Simulation summary

Task: estimate the PBEsol+D3(BJ) result for a two-dimensional structure of Ga$_{2}$TeSe (P3m1) (layer count 1).
Answer: cleaving energy 0.50 J m⁻²

Task: estimate the PET-OMat-S+D3(BJ) (machine-learned potential) result for a sheet of GaSe (P-6m2) (4 layers).
Answer: cleaving energy 0.30 J m⁻²

Task: estimate the MACE-MPA-0 (machine-learned potential) result for a two-dimensional structure of WMoTe$_{4}$ (Pmn2$_{1}$) (4 layers thick) (remark: doubtful: it includes the strain energy of another functional's geometry).
Answer: cleaving energy -0.14 J m⁻²

Q: What does PBE+D3(BJ) give for a two-dimensional structure of BiInSe$_{3}$ (R3m) (2 layers thick)?
A: The cleaving energy is 0.40 J m⁻².

Q: What does r²SCAN+D3(BJ) give for a two-dimensional structure of YCl (R$\bar{3}$m) (layer count 1)?
A: The cleaving energy is 0.22 J m⁻².

Task: estimate the PBE+D3(BJ) result for a two-dimensional structure of 1T-SnSSe (3 layers thick).
Answer: cleaving energy 0.36 J m⁻²

Task: estimate the rev-vdW-DF2 result for a two-dimensional structure of SnGeSe$_{2}$ (Pmc2$_{1}$) (3 layers thick).
Answer: cleaving energy 0.56 J m⁻²

Task: estimate the rev-vdW-DF2 result for a two-dimensional structure of SnMoO$_{5}$ (P2$_{1}$/m) (layer count 1).
Answer: cleaving energy 0.39 J m⁻²

Q: What does PET-MAD-S 1.6+D3(BJ) (machine-learned potential) give for a two-dimensional structure of Mg$_{2}$SnBr$_{6}$ (C2/m) (2 layers thick)?
A: The cleaving energy is 0.18 J m⁻².

Q: What does PBE+D3(BJ) give for a two-dimensional structure of BiSbTe$_{3}$ (R3m) (2 layers thick)?
A: The cleaving energy is 0.47 J m⁻².

Q: What does PBE+D3(BJ) give for a two-dimensional structure of HfSSe (P3m1) (3 layers thick)?
A: The cleaving energy is 0.44 J m⁻².

Task: estimate the PBE+D3(BJ) result for a two-dimensional structure of BiSbS$_{3}$ (C2/m) (2 layers thick).
Answer: cleaving energy 0.35 J m⁻²

Q: What does DFT-LDA give for a sheet of SnHgS2 (R3m) (1 layer)?
A: The cleaving energy is 0.80 J m⁻².

Task: estimate the PBE+D3(BJ) result for a two-dimensional structure of SbPO$_{4}$ (P2$_{1}$/m) (2 layers thick).
Answer: cleaving energy 0.61 J m⁻²

Task: estimate the DFT-LDA result for a sheet of SnCuO2 (P4mm) (2 layers).
Answer: cleaving energy 0.28 J m⁻²

Q: What does DFT-LDA give for a two-dimensional structure of WSSe (R3m) (3 layers thick)?
A: The cleaving energy is 0.25 J m⁻².